{"formula": "orthorhombic BaAg2SiSe4", "sg": "I222, no. 23", "xc": "r2SCAN+rVV10", "ratio of bulk to shear moduli (K/G)": 2.51, "P-wave velocity VP [km/s]": 3.42, "shear-wave speed cs [km/s]": 1.74, "mean acoustic wave velocity [km/s]": 1.95, "characteristic Debye temperature Θ [K]": 197, "κ_min [W m⁻¹ K⁻¹]": 0.44}
{"formula": "Cs2KCrH6", "sg": "Fm-3m", "xc": "DFT (r2SCAN)", "ratio of bulk to shear moduli (K/G)": 1.53, "P-wave velocity VP [km/s]": 3.50, "shear-wave speed cs [km/s]": 2.07, "mean acoustic wave velocity [km/s]": 2.29, "characteristic Debye temperature Θ [K]": 262, "κ_min [W m⁻¹ K⁻¹]": 0.62}
{"formula": "rhombohedral Ta2Fe3Co", "sg": "R-3m, no. 166", "xc": "DFT (r2SCAN)", "remark": "metallic, and in good metals electrons carry most of the heat", "ratio of bulk to shear moduli (K/G)": 2.43, "P-wave velocity VP [km/s]": 5.05, "shear-wave speed cs [km/s]": 2.60, "mean acoustic wave velocity [km/s]": 2.91, "characteristic Debye temperature Θ [K]": 368, "κ_min [W m⁻¹ K⁻¹]": 1.0}
{"formula": "monoclinic Ti3MoB4", "sg": "Pm, no. 6", "xc": "DFT (r2SCAN)", "remark": "metallic, and in good metals electrons carry most of the heat", "ratio of bulk to shear moduli (K/G)": 1.19, "P-wave velocity VP [km/s]": 9.57, "shear-wave speed cs [km/s]": 6.03, "mean acoustic wave velocity [km/s]": 6.64, "characteristic Debye temperature Θ [K]": 905, "κ_min [W m⁻¹ K⁻¹]": 2.5}
{"formula": "tetragonal Hf2CoCu", "sg": "P4/mmm, no. 123", "xc": "DFT (r2SCAN)", "remark": "metallic, and in good metals electrons carry most of the heat", "ratio of bulk to shear moduli (K/G)": 2.24, "P-wave velocity VP [km/s]": 4.31, "shear-wave speed cs [km/s]": 2.28, "mean acoustic wave velocity [km/s]": 2.55, "characteristic Debye temperature Θ [K]": 299, "κ_min [W m⁻¹ K⁻¹]": 0.77}
{"formula": "Y3Mg3Rh2Pt", "sg": "P-62m", "xc": "DFT (r2SCAN)", "remark": "metallic, and in good metals electrons carry most of the heat", "ratio of bulk to shear moduli (K/G)": 2.86, "P-wave velocity VP [km/s]": 4.40, "shear-wave speed cs [km/s]": 2.15, "mean acoustic wave velocity [km/s]": 2.41, "characteristic Debye temperature Θ [K]": 261, "κ_min [W m⁻¹ K⁻¹]": 0.64}
{"formula": "monoclinic C6H10O5", "sg": "C2, no. 5", "xc": "r2SCAN+rVV10", "ratio of bulk to shear moduli (K/G)": 1.89, "P-wave velocity VP [km/s]": 4.07, "shear-wave speed cs [km/s]": 2.27, "mean acoustic wave velocity [km/s]": 2.52, "characteristic Debye temperature Θ [K]": 378, "κ_min [W m⁻¹ K⁻¹]": 1.2}
{"formula": "cubic BaPdGa", "sg": "P213, no. 198", "xc": "DFT (r2SCAN)", "remark": "metallic, and in good metals electrons carry most of the heat", "ratio of bulk to shear moduli (K/G)": 5.15, "P-wave velocity VP [km/s]": 3.12, "shear-wave speed cs [km/s]": 1.22, "mean acoustic wave velocity [km/s]": 1.39, "characteristic Debye temperature Θ [K]": 137, "κ_min [W m⁻¹ K⁻¹]": 0.34}
{"formula": "monoclinic C3H6N2O4", "sg": "P21/c, no. 14", "xc": "r2SCAN+rVV10", "ratio of bulk to shear moduli (K/G)": 1.94, "P-wave velocity VP [km/s]": 3.83, "shear-wave speed cs [km/s]": 2.12, "mean acoustic wave velocity [km/s]": 2.36, "characteristic Debye temperature Θ [K]": 342, "κ_min [W m⁻¹ K⁻¹]": 1.1}
{"formula": "hexagonal Ni2Mo3O8", "sg": "P63mc, no. 186", "xc": "r2SCAN+U", "ratio of bulk to shear moduli (K/G)": 3.09, "P-wave velocity VP [km/s]": 6.63, "shear-wave speed cs [km/s]": 3.15, "mean acoustic wave velocity [km/s]": 3.55, "characteristic Debye temperature Θ [K]": 476, "κ_min [W m⁻¹ K⁻¹]": 1.5}
{"formula": "tetragonal K2CoV2O7", "sg": "P-421m, no. 113", "xc": "r2SCAN+U", "ratio of bulk to shear moduli (K/G)": 2.23, "P-wave velocity VP [km/s]": 4.78, "shear-wave speed cs [km/s]": 2.54, "mean acoustic wave velocity [km/s]": 2.83, "characteristic Debye temperature Θ [K]": 331, "κ_min [W m⁻¹ K⁻¹]": 0.84}
{"formula": "orthorhombic CaTiN2", "sg": "Pna21, no. 33", "xc": "DFT (r2SCAN)", "ratio of bulk to shear moduli (K/G)": 2.60, "P-wave velocity VP [km/s]": 7.34, "shear-wave speed cs [km/s]": 3.70, "mean acoustic wave velocity [km/s]": 4.15, "characteristic Debye temperature Θ [K]": 504, "κ_min [W m⁻¹ K⁻¹]": 1.4}
{"formula": "triclinic C6H10MnN8O", "sg": "P-1, no. 2", "xc": "r2SCAN+rVV10", "ratio of bulk to shear moduli (K/G)": 2.06, "P-wave velocity VP [km/s]": 4.23, "shear-wave speed cs [km/s]": 2.29, "mean acoustic wave velocity [km/s]": 2.56, "characteristic Debye temperature Θ [K]": 358, "κ_min [W m⁻¹ K⁻¹]": 1.1}
{"formula": "NiCoV4O12", "sg": "P1", "xc": "r2SCAN+U", "ratio of bulk to shear moduli (K/G)": 1.97, "P-wave velocity VP [km/s]": 5.62, "shear-wave speed cs [km/s]": 3.09, "mean acoustic wave velocity [km/s]": 3.45, "characteristic Debye temperature Θ [K]": 434, "κ_min [W m⁻¹ K⁻¹]": 1.2}
{"formula": "tetragonal La8ZnBi5", "sg": "I-4, no. 82", "xc": "r2SCAN+rVV10", "remark": "metallic, and in good metals electrons carry most of the heat", "ratio of bulk to shear moduli (K/G)": 1.99, "P-wave velocity VP [km/s]": 3.10, "shear-wave speed cs [km/s]": 1.70, "mean acoustic wave velocity [km/s]": 1.89, "characteristic Debye temperature Θ [K]": 175, "κ_min [W m⁻¹ K⁻¹]": 0.35}
{"formula": "Sr2Pd6Sb3", "sg": "P-62m", "xc": "DFT (r2SCAN)", "remark": "metallic, and in good metals electrons carry most of the heat", "ratio of bulk to shear moduli (K/G)": 3.11, "P-wave velocity VP [km/s]": 3.82, "shear-wave speed cs [km/s]": 1.81, "mean acoustic wave velocity [km/s]": 2.04, "characteristic Debye temperature Θ [K]": 217, "κ_min [W m⁻¹ K⁻¹]": 0.53}